At the r2SCAN level, tetragonal AlAu₆Cu₂ (P4₂/mnm, no. 136) shows a principal EFG component Vzz at the Cu site of -0.62 ×10²¹ V/m², a Cu-site field-gradient asymmetry parameter of 0.47, a Cu quadrupolar coupling constant CQ (absolute value) of 3.30 MHz, a highest Cu NQR frequency of 1.71 MHz, a principal EFG component Vzz at the Al site of 0.84 ×10²¹ V/m² and an Al-site field-gradient asymmetry parameter of 0.06.
According to r2SCAN with HSE06 band edges, a Cl substitutional on O in orthorhombic N₂O₃Zr₃ (Cmcm, no. 63) (8f site, fractional coordinates 0, 0.04, 0.12) has a full width at half maximum of the emission band at 300 K for hole capture at charge 0 of 0.58 eV.
At the r2SCAN+rVV10 level, a R-3m Y₂C(10-14)/I-42d MgGeP₂(101) junction shows a shortest distance across the interface of 1.79 Å and an interface dipole Δ of -0.88 eV.
According to HSE06, tetragonal F₆HgNaRb₂ (I4/m, no. 87) has a theoretical bandgap energy of 1.40 eV.
According to r2SCAN, monoclinic BaCuO₃Sr (C2/m, no. 12) (at a temperature of 300 K) has a phonon frequency below which 50% of the heat is carried of 54 1/cm and a phonon frequency below which 90% of the heat is carried of 199 1/cm.
According to r2SCAN, IrSi on GaN(10-10) has an interface energy per unit area of 1.55 J m-2.
According to r2SCAN+U and HSE06, monoclinic NiO₄Te (P2₁/c, no. 14) has a highest polar longitudinal optical phonon frequency of 786 1/cm.
According to r2SCAN+rVV10, C5H9NO2PbS (P21) has a F_vib(50 K) of 208 meV atom⁻¹, a F_vib(100 K) of 206 meV atom⁻¹, a F_vib(200 K) of 200 meV atom⁻¹, a F_vib(298 K) of 190 meV atom⁻¹, a F_vib(600 K) of 138 meV atom⁻¹ and a F_vib(1000 K) of 32 meV atom⁻¹.